Calculated properties

## Mg$_{5}$SiP$_{2}$ [#14]
r²SCAN+rVV10 results
magnetic moment per atom: 0.00 μB per atom